DFT results

According to r2SCAN + SOC, MnAlCr₄S₈ (F-43m) has a m_orb(Mn) for M ∥ a of 0.005 μB and a m_orb(Cr) for M ∥ a of -0.019 μB.
According to r2SCAN + SOC, WMn₃B₄ (Pm) has a W orbital moment for magnetization along the b axis of -0.003 μB.
At the r2SCAN + SOC level, CaMnNiP₂ (I-4m2) shows a μ_orb of Ni (spins ∥ c) of 0.009 μB and a m_orb(Ni) for M ∥ a of 0.001 μB.
According to r2SCAN + SOC, NbNi4Pt (F-43m) has a m_orb(Ni) for M ∥ a of 0.013 μB and a m_orb(Pt) for M ∥ a of 0.016 μB.
According to r2SCAN + SOC, Ca₃Fe₄Ga₄ (I-43m) has a m_orb(Fe) for M ∥ a of 0.047 μB.
According to r2SCAN + SOC, Mn4NiAuN2 (P-6m2) has a m_orb(Ni) for M ∥ a of 0.026 μB, a m_orb(Au) for M ∥ a of 0.015 μB, a μ_orb of Ni (spins ∥ c) of 0.035 μB and a μ_orb of Au (spins ∥ c) of 0.002 μB.
According to r2SCAN + SOC, RbK₂CrF₈ (P2/m) has a m_orb(Cr) for M ∥ [1 0.02 −0.76] of -0.048 μB and a m_orb(Cr) for M ∥ [0 1 0.01] of -0.049 μB.
At the r2SCAN + SOC level, CoCrN₂ (R3m) shows a μ_orb of Cr (spins ∥ c) of -0.016 μB, a m_orb(Co) for M ∥ a of 0.055 μB and a m_orb(Cr) for M ∥ a of -0.015 μB.
At the r2SCAN + SOC level, NbMnNiPt (Pmmm) shows a μ_orb of Nb (spins ∥ c) of -0.020 μB and a μ_orb of Pt (spins ∥ c) of 0.015 μB.
According to r2SCAN + SOC, ScCrRh4Ga2 (P4/mmm) has a μ_orb of Rh (spins ∥ c) of 0.010 μB and a m_orb(Rh) for M ∥ a of 0.003 μB.
According to r2SCAN + SOC, Fr2CrS2 (Ibam) has a m_orb(Cr) for M ∥ a of -0.042 μB.
According to r2SCAN + SOC, Ni₅Pt₂ (C2/c) has a Pt orbital moment for magnetization along the b axis of 0.088 μB.
According to r2SCAN + SOC, Ni₂Pd (Fd-3m) has a m_orb(Ni) for M ∥ a of 0.063 μB and a m_orb(Pd) for M ∥ a of 0.030 μB.
At the r2SCAN + SOC level, ScCo₃C (Pm-3m) shows a m_orb(Sc) for M ∥ a of -0.007 μB and a m_orb(Co) for M ∥ a of 0.025 μB.
According to r2SCAN + SOC, CaRuVO₆ (P-31c) has a m_orb(V) for M ∥ [1 0 −0.01] of 0.002 μB and a m_orb(O) for M ∥ [1 0 −0.01] of 0.003 μB.
At the r2SCAN + SOC level, RbVBr₃ (P6₃/mmc) shows a μ_orb of V (spins ∥ c) of -0.005 μB and a V orbital moment for magnetization along the b axis of -0.003 μB.